{"formula": "Ni4RhH4", "sg": "I4/m", "xc": "PBEsol+DMFT at 600 K with a fixed double counting", "magnetic ions' share of the states at the poorer edge of the gap by DMFT, taken as 0 if there is no gap or a wide band sets it [%]": 0.0}
{"formula": "rock-salt yttrium(III) nitride", "xc": "optB88-vdW", "computed band gap [eV]": 0.21, "experiment": "band gap = 1.5 eV"}
{"formula": "Cs2P3", "sg": "R-3c", "xc": "PBE0", "band gap by PBE0 [eV]": 2.32}
{"formula": "elpasolite K2NaScF6", "xc": "HSE06", "computed band gap [eV]": 9.13}
{"formula": "TiAl (titanium monoaluminide)", "sg": "P-3m1", "xc": "r2SCAN", "resistivity times mean free path, ρλ (in the basal plane) [10⁻¹⁶ Ω m²]": 8.311, "resistivity times mean free path, ρλ (along c) [10⁻¹⁶ Ω m²]": 31.91}
{"formula": "Ag3Cu3Mn2O10", "sg": "C2/m", "xc": "r2SCAN+U", "largest atomic moment [μB]": 2.68, "magnetisation [T]": 0.00, "lead of parallel spins over the best other order [meV per magnetic atom]": -50}
{"formula": "CsCoScTe3", "sg": "Cmcm", "xc": "r2SCAN", "largest atomic moment [μB]": 2.22, "magnetisation [T]": 0.00, "lead of parallel spins over the best other order [meV per magnetic atom]": -77}
{"formula": "KNaF2", "sg": "P4/mmm", "xc": "PBEsol", "density [g/cm³]": 2.578, "mean distance to the nearest neighbour [Å]": 2.523, "mean distance from Na to its 6 nearest neighbours [Å]": 2.526, "mean distance from K to its 6 nearest neighbours [Å]": 2.526}